{"formula": "pure Pt2Ga", "xc": "r2SCAN", "reaction volume change ΔV/V_0 (elements → compound) [%]": -10.1, "enthalpy of formation from the elements [kJ/mol]": -165.9, "energy above competing phases [kJ/mol]": -6.3}